DFT results

compound  symmetry  method  ΔHf [eV atom⁻¹]
C26H8F2N4S4  P-1  r²SCAN+rVV10  0.12
MgMnTa4O12  Cmmm  HSE  -2.87
Hf2FeCo  Fm-3m  r²SCAN  -0.28
Cu2CdHfSe2Te2  Fmm2  r²SCAN  -0.57